Computed values

DFT (r2SCAN) gives the In 3d core level of ordered InAs₀.₂₅P₀.₇₅ (P-43m, cubic) (reference: indium, in space group 139) a binding energy EB (E_VBM = 0) of 443.84 eV, a core-level shift of -0.06 eV, a core-level shift excluding final-state screening of -0.65 eV and a relaxation contribution to the binding energy shift of 0.59 eV.

hybrid DFT (HSE06) predicts that the Te 3d5/2 core level of stannite Cu₂ZnSiTe₄ (I-42m, tetragonal) has a binding energy EB (E_VBM = 0) of 569.80 eV.

DFT (r2SCAN) gives the Ti 2p core level of Ba3SrTi4O12 (I4mm) (reference: titanium, in space group 194) a binding energy EB (E_VBM = 0) of 455.51 eV, a core-level shift of 1.71 eV, a core-level shift excluding final-state screening of -0.03 eV and a relaxation contribution to the binding energy shift of 1.74 eV.

hybrid DFT (HSE06) gives the Ca 2p3/2 core level of Ca₆MoO₈ (I4/mmm, tetragonal) a binding energy EB (E_VBM = 0) of 344.78 eV.

DFT (r2SCAN) predicts that the Mg 2p core level of trirutile-type magnesium tantalate (reference: magnesium, in space group 194) has a binding energy EB (E_VBM = 0) of 48.11 eV, a core-level shift of -1.39 eV, a core-level shift excluding final-state screening of -3.48 eV and a relaxation contribution to the binding energy shift of 2.08 eV.

DFT (r2SCAN) gives the O 1s core level of hexagonal gadolinium indate (reference: IrO2, in space group 136) a binding energy EB (E_VBM = 0) of 527.78 eV, a core-level shift of -2.22 eV, a core-level shift excluding final-state screening of -3.56 eV and a relaxation contribution to the binding energy shift of 1.34 eV.

hybrid DFT (HSE06) gives the Ru 3d5/2 core level of SrRu₂O₆ (P-31m, trigonal) a binding energy EB (E_VBM = 0) of 280.54 eV.

hybrid DFT (HSE06) predicts that the S 2p3/2 core level of rhombohedral beta-copper(I) thiocyanate has a binding energy EB (E_VBM = 0) of 163.08 eV.

DFT (r2SCAN) gives the Tl 4f core level of thallium metaborate (P4₁, tetragonal) (reference: thallium, in space group 194) a binding energy EB (E_VBM = 0) of 117.22 eV, a core-level shift of -0.58 eV, a core-level shift excluding final-state screening of -2.35 eV and a relaxation contribution to the binding energy shift of 1.77 eV.

DFT (r2SCAN) predicts that the Ge 3d core level of SrMnGe (P4/nmm, tetragonal) (reference: germanium, in space group 227) has a binding energy EB (E_VBM = 0) of 28.24 eV, a core-level shift of -1.12 eV, a core-level shift excluding final-state screening of -1.01 eV and a relaxation contribution to the binding energy shift of -0.11 eV.

DFT (r2SCAN) gives the Mn 2p core level of CaMnSi (P4/nmm, tetragonal) (reference: ferromagnetic MnP, in space group 62) a binding energy EB (E_VBM = 0) of 639.05 eV, a core-level shift of 0.35 eV, a core-level shift excluding final-state screening of -0.07 eV and a relaxation contribution to the binding energy shift of 0.42 eV.

r²SCAN+U gives the Ca 2p3/2 core level of CaV₄O₉ (P4/n, tetragonal) a binding energy EB (E_VBM = 0) of 347.48 eV.

DFT (r2SCAN) gives the V 2p core level of brannerite-type magnesium metavanadate (reference: vanadium, in space group 229) a binding energy EB (E_VBM = 0) of 514.53 eV, a core-level shift of 2.43 eV, a core-level shift excluding final-state screening of 0.62 eV and a relaxation contribution to the binding energy shift of 1.81 eV.

hybrid DFT (HSE06) predicts that the Zn 2p3/2 core level of zinc tin antimonide (I-42d, tetragonal) has a binding energy EB (E_VBM = 0) of 1018.92 eV.

hybrid DFT (HSE06) gives the S 2p3/2 core level of 2H-tin disulfide a binding energy EB (E_VBM = 0) of 159.71 eV.

DFT (r2SCAN) gives the Ga 2p core level of ordered Ga₀.₅Al₀.₅N (Pmc2₁, orthorhombic) (reference: gallium, in space group 64) a binding energy EB (E_VBM = 0) of 1115.36 eV, a core-level shift of -1.04 eV, a core-level shift excluding final-state screening of -2.62 eV and a relaxation contribution to the binding energy shift of 1.57 eV.